formula & space group & system & functional & remark & result \\
\hline
tetragonal Ga$_{6}$AlAs$_{7}$ & I-4m2 & S substituting for As (site 4 of 4), substitution level 1/14 & HSE06 hybrid DFT & - & computed widest gap near the Fermi level 1.107 eV; computed gap between filled and empty levels 0.000 eV \\
orthorhombic Ca$_{2}$MgSb$_{2}$ (010) & Cmc2$_{1}$ & terminated by Ca over Sb, from the bulk band edges & r2SCAN+rVV10 & - & surface electron affinity 2.1 eV \\
tetragonal ordered CaGe$_{0.5}$Si$_{0.5}$N$_{2}$ & I-4 & - & optB88-vdW & doubtful & hole mass (harmonic mean over directions) 1.017 m_e \\
zinc monoarsenide (010)/strontium cyanamide (01-12) junction & - & - & r2SCAN+rVV10 & - & work of separation 0.68 J/m²; shortest distance across 2.02 Å; interface dipole 1.13 eV \\
tetragonal ScNiZn$_{5}$ & P4/mmm & - & r2SCAN meta-GGA & - & field gradient Vzz (Sc) -1.38 ×10²¹ V/m²; field gradient's asymmetry (Sc) 0.00; quadrupole coupling size (Sc) 7.36 MHz; highest NQR line (Sc) 1.58 MHz; field gradient Vzz (Ni) -0.37 ×10²¹ V/m²; field gradient's asymmetry (Ni) 0.00 \\
InAlF4 & Cc & - & r2SCAN meta-GGA & - & electronic permittivity by r2SCAN 3.30 \\
tetragonal Sc$_{5}$P$_{4}$O & I4 & - & r2SCAN meta-GGA & metallic, and in good metals electrons carry most of the heat & bulk over shear modulus 1.47; longitudinal sound speed 7.22 km/s; transverse sound speed 4.31 km/s; mean sound speed 4.77 km/s; Debye temperature 547 K; minimum lattice thermal conductivity 1.3 W/(m K) \\
yttrium dihydride/aluminum nitride (0001) stack & - & - & r2SCAN meta-GGA & - & interface energy 1.39 J/m² \\
orthorhombic YCoSi$_{2}$ & Cmcm & - & rVV10 & - & volume 16 Å³ per atom \\
trigonal LaLiCdAs$_{2}$ & P3m1 & -1.5% (0001) biaxial strain & DFT (PBEsol) & - & hole mass (harmonic mean over directions) 0.234 m_e; energy relative to the unstrained cell 4.058 meV/atom; mean in-plane stress, positive in tension -1.860 GPa \\
tetragonal Ba$_{3}$GeO$_{5}$ (112) & I4/mcm & terminated by a half-occupied layer of Ba over O, from the bulk band edges & r2SCAN meta-GGA & - & surface electron affinity -1.1 eV \\
Sr2La2NiW2O12 & R-3m & - & r2SCAN meta-GGA & doubtful & hole mass (harmonic mean over directions) 4.873 m_e \\
tetragonal ZrCuSiP & P4/nmm & Fe substituting for Cu, substitution level 1/8 & r2SCAN meta-GGA & doubtful & substitution energy 0.2 eV \\
monoclinic Ba$_{2}$PtNpO$_{6}$ & C2/m & - & r2SCAN+U & - & mean Bader basin volume (Ba) 23.6 Å³; mean Bader basin volume (Pt) 19.9 Å³; mean Bader basin volume (Np) 14.1 Å³; mean Bader basin volume (O) 13.7 Å³ \\
Ti6CN & P-31c & - & r2SCAN meta-GGA & - & states at the Fermi level per eV per atom of its element (Ti 3d) 0.89; states at the Fermi level per eV per atom of its element (C 2p) 0.13; states at the Fermi level per eV per atom of its element (N 2p) 0.084 \\
D019 Fe$_{3}$Sn & P6$_{3}$/mmc & - & r2SCAN meta-GGA & - & electrons per atom (filled shells, Fe 3d) 6.8; band centre from the Fermi level (filled shells, Fe 3d) -2.73 eV; electrons per atom (filled shells, Sn 5s) 1.5; band centre from the Fermi level (filled shells, Sn 5s) -8.46 eV; electrons per atom (filled shells, Sn 5p) 3.3; band centre from the Fermi level (filled shells, Sn 5p) -3.96 eV \\